[r²SCAN] La3YAg2 (Pmc2_1): interband ε2 at 3 eV = 8.3, interband ε2 at 5 eV = 3.9
[r²SCAN] Y2TiIr4Ge3 (P-4m2): interband ε2 at 3 eV = 16, interband ε2 at 5 eV = 9.8
[r²SCAN] La2GaAl7 (P-4m2): interband ε2 at 0.5 eV = 60, interband ε2 at 0.75 eV = 57, interband ε2 at 1 eV = 55, interband ε2 at 1.25 eV = 38, interband ε2 at 1.5 eV = 30, interband ε2 at 2 eV = 26
[r²SCAN] CuAl2Se4 (P-42m): interband ε2 at 0.5 eV = 7.0, interband ε2 at 0.75 eV = 3.4, interband ε2 at 1 eV = 1.6, interband ε2 at 1.25 eV = 0.97, interband ε2 at 1.5 eV = 1.9, interband ε2 at 2 eV = 1.4
[r²SCAN] Zr6AuBi (Pm-3): interband ε2 at 0.5 eV = 86, interband ε2 at 0.75 eV = 63, interband ε2 at 1 eV = 54, interband ε2 at 1.25 eV = 60, interband ε2 at 1.5 eV = 44, interband ε2 at 2 eV = 19
[r²SCAN+rVV10] BaSr2As6 (Cmmm): interband ε2 at 3 eV = 6.9, interband ε2 at 5 eV = 8.2
[r²SCAN+rVV10] ScTe2 (Cmcm): interband ε2 at 3 eV = 10, interband ε2 at 5 eV = 6.4
[r²SCAN] V3C2As (P6_3/mmc): interband ε2 at 3 eV = 15, interband ε2 at 5 eV = 13
[r²SCAN] Rb3Be2F8 (R-3m): interband ε2 at 0.5 eV = 1.5, interband ε2 at 0.75 eV = 1.1, interband ε2 at 1 eV = 0.91, interband ε2 at 1.25 eV = 0.68, interband ε2 at 1.5 eV = 0.02, interband ε2 at 2 eV = 0.38
[r²SCAN] ZrNb2N (P4/nmm): interband ε2 at 3 eV = 11, interband ε2 at 5 eV = 11
[r²SCAN] Nb4Mo3Re (Pmmm): interband ε2 at 3 eV = 22, interband ε2 at 5 eV = 21
[r²SCAN] ScNiSi (Pnma): interband ε2 at 3 eV = 13, interband ε2 at 5 eV = 8.8
[r²SCAN] UGa2 (P6/mmm): interband ε2 at 0.5 eV = 38, interband ε2 at 0.75 eV = 28, interband ε2 at 1 eV = 29, interband ε2 at 1.25 eV = 24, interband ε2 at 1.5 eV = 23, interband ε2 at 2 eV = 24
[r²SCAN] Mg5Au4Zn (P4/mmm): interband ε2 at 0.5 eV = 77, interband ε2 at 0.75 eV = 35, interband ε2 at 1 eV = 36, interband ε2 at 1.25 eV = 41, interband ε2 at 1.5 eV = 36, interband ε2 at 2 eV = 11
[r²SCAN] Cu12GeSi3 (P4/mmm): interband ε2 at 3 eV = 6.7, interband ε2 at 5 eV = 8.0
[r²SCAN+rVV10] Ba5SrAs4 (Immm): interband ε2 at 3 eV = 7.9, interband ε2 at 5 eV = 5.4
[r²SCAN] TaWMo (P3m1): interband ε2 at 3 eV = 22, interband ε2 at 5 eV = 19
[r²SCAN] Sc2Zr3Rh2 (C2/m): interband ε2 at 3 eV = 14, interband ε2 at 5 eV = 8.1
[r²SCAN] Ta5W (Cmmm): interband ε2 at 0.5 eV = 90, interband ε2 at 0.75 eV = 39, interband ε2 at 1 eV = 18, interband ε2 at 1.25 eV = 11, interband ε2 at 1.5 eV = 8.9, interband ε2 at 2 eV = 11
[r²SCAN] Sr2ScZn3Sn4 (P-4m2): interband ε2 at 3 eV = 18, interband ε2 at 5 eV = 5.7
[r²SCAN] LaRhCN (P4/nmm): interband ε2 at 3 eV = 13, interband ε2 at 5 eV = 7.9
[r²SCAN] Ho4FeGa12 (Im-3m): interband ε2 at 3 eV = 17, interband ε2 at 5 eV = 7.6
[r²SCAN] Ta2NbSi6 (C222): interband ε2 at 3 eV = 23, interband ε2 at 5 eV = 20
[r²SCAN+rVV10] Ca6PtP2 (P-62m): interband ε2 at 0.5 eV = 1.8, interband ε2 at 0.75 eV = 2.3, interband ε2 at 1 eV = 6.6, interband ε2 at 1.25 eV = 11, interband ε2 at 1.5 eV = 13, interband ε2 at 2 eV = 9.2